Computed values

| crystal | space group | case | functional | remark | result |
|---|---|---|---|---|---|
| 2H-WS2 | - | (0001) biaxial strain, ε = +2% | r²SCAN+D3(BJ) | - | strain-induced change in total energy 13.31 meV atom⁻¹; average in-plane stress (σ_xx + σ_yy)/2 (tensile > 0) 5.844 GPa |
| HfZrPtS6 | P3m1, No. 156 | (0001) biaxial strain, ε = +1.5% | r²SCAN+D3(BJ) | - | strain-induced change in total energy 5.589 meV atom⁻¹; average in-plane stress (σ_xx + σ_yy)/2 (tensile > 0) 2.764 GPa |
| RbCdInI4Br2 | C2, No. 5 | (001) biaxial strain, ε = +1.5% | vdW-DF2 | doubtful: it relaxed to a cell whose proportions differ from the given one's by over 8% | strain-induced change in total energy 1.482 meV atom⁻¹; average in-plane stress (σ_xx + σ_yy)/2 (tensile > 0) 0.375 GPa |
| wurtzite AlN | - | shear strain of +1.5% between the [1-100] and [11-20] directions | MEAM (force field) | - | strain-induced change in total energy 0.458 meV atom⁻¹; shear stress τ 0.939 GPa |
| ordered Sn0.25Si0.75 | P-3m1, No. 164 | +3% [0001] uniaxial strain | r²SCAN | - | strain-induced change in total energy 11.10 meV atom⁻¹; axial stress under uniaxial loading (tensile positive) 4.981 GPa |
| GeSi5 | P3m1, No. 156 | +2.4% [11-20] uniaxial strain | PBEsol | - | strain-induced change in total energy 5.402 meV atom⁻¹; axial stress under uniaxial loading (tensile positive) 3.369 GPa |
| ScInSe2 | P63/mmc, No. 194 | (0001) biaxial strain, ε = -1% | r²SCAN+rVV10 | - | strain-induced change in total energy 1.487 meV atom⁻¹; average in-plane stress (σ_xx + σ_yy)/2 (tensile > 0) -0.977 GPa |
| rock-salt CdS | - | +3% [001] uniaxial strain | r²SCAN | - | strain-induced change in total energy 5.317 meV atom⁻¹; axial stress under uniaxial loading (tensile positive) 2.678 GPa |